DFT results

formula & space group & functional & result \\
\hline
HoCr4Al8 & I4/mmm & r²SCAN & cell volume V 419.4 Å³; number of atoms in the cell 26; volume per atom 16.13 Å³ \\
AlRuO$_4$ & P2$_1$/c & r²SCAN & cell volume V 117.5 Å³; number of formula units Z 2 \\
ScInAl$_2$N$_4$ & R$\bar{3}$m & SOGGA & cell volume V (hexagonal axes) 240.9 Å³; number of formula units Z 3 \\
Ru3As2 & C2/m & r2SCAN+rVV10 & cell volume V (20 atoms) 291.2 Å³ \\
Ba$_2$Rh$_2$Si & C2/c & r²SCAN & cell volume V (Z = 4) 500.0 Å³; volume per atom 25.00 Å³ \\
CuCNS & P6$_3$mc & r²SCAN & cell volume V 135.7 Å³; number of formula units Z 2 \\
NbVN$_2$ & Imm2 & MACE-MPA-0 (machine-learned potential) & cell volume V (Z = 2) 79.81 Å³ \\
Mg$_2$HgTe$_3$ & Cc & r2SCAN+rVV10 & cell volume V 811.4 Å³; number of atoms in the cell 24 \\
GeWTe3 & P-1 & r2SCAN+rVV10 & cell volume V (20 atoms) 542.2 Å³; volume per atom 27.11 Å³ \\
SrPd$_2$SiSb & I4mm & MS1 & cell volume V 208.5 Å³; number of atoms in the cell 10 \\
SrCaAuSb & F$\bar{4}$3m & MACE-MPA-0 (machine-learned potential) & cell volume V 464.0 Å³; number of atoms in the cell 16; volume per atom 29.00 Å³ \\
TiNb2Zn6 & P6/mmm & PET-OMat-S (machine-learned potential) & cell volume V (9 atoms) 140.6 Å³ \\
CdSn$_2$As$_2$ & R$\bar{3}$m & rVV10 & cell volume V (hexagonal axes) 394.1 Å³; number of formula units Z 3 \\
HfTi$_3$Ge$_2$C$_6$ & P3m1 & GGA-PBEsol & cell volume V (12 atoms) 156.4 Å³ \\
marcasite-type RuN$_2$ & - & HSE & cell volume V 52.85 Å³; number of atoms in the cell 6 \\
CoCuO4 & I41md & HSE & cell volume V (24 atoms) 212.5 Å³; volume per atom 8.854 Å³ \\
YSeH & P$\bar{6}$m2 & PET-OMAD-S+D3(BJ) (machine-learned potential) & cell volume V 46.16 Å³; number of formula units Z 1 \\
Nb2Cd3SbP3 & R3m & PET-OMAD-S (machine-learned potential) & cell volume V (hexagonal axes, 27 atoms) 616.0 Å³ \\
Al$_3$PAs$_2$ & I$\bar{4}$m2 & DFT-LDA & cell volume V (12 atoms) 259.0 Å³ \\
AgPdP & F$\bar{4}$3m & r²SCAN & cell volume V (12 atoms) 201.1 Å³ \\
CsNa$_2$VO$_4$ & I$\bar{4}$2m & GGA-PBEsol & cell volume V 264.9 Å³; number of formula units Z 2; volume per atom 16.55 Å³ \\
TiSi & P6$_3$/mmc & GGA-PBEsol & cell volume V (Z = 2) 65.87 Å³ \\
monoclinic Ag$_2$CO$_3$ & - & GGA-PBEsol & cell volume V (12 atoms) 147.9 Å³ \\
Pb$_2$CdSe$_2$Te & Immm & GGA-PBEsol & cell volume V 333.8 Å³; number of formula units Z 2; volume per atom 27.82 Å³ \\
Sr$_3$WN$_4$ & Pmn2$_1$ & r2SCAN+rVV10 & cell volume V (16 atoms) 306.6 Å³ \\
BeHg$_3$S$_4$ & P$\bar{4}$3m & r²SCAN & cell volume V (Z = 1) 180.0 Å³ \\
MgZnO2 & P-6m2 & PET-OMat-S (machine-learned potential) & cell volume V 46.44 Å³; number of formula units Z 1 \\
AuCu$_5$Br$_6$ & P3m1 & DFT-LDA & cell volume V 265.6 Å³; number of atoms in the cell 12 \\
Ca$_4$Co$_2$NiC$_5$ & C2/m & r²SCAN & cell volume V 371.5 Å³; number of atoms in the cell 24 \\
Cd$_2$HfZrN$_4$ & P2/m & GGA-PBEsol & cell volume V 100.4 Å³; number of formula units Z 1 \\
Ba$_3$Ga$_2$Ge$_4$O$_{14}$ & P321 & r²SCAN & cell volume V (Z = 1) 322.0 Å³ \\
RhSb$_3$Se$_6$S$_2$ & C2/m & r2SCAN+D3(BJ) & cell volume V 579.7 Å³; number of formula units Z 2 \\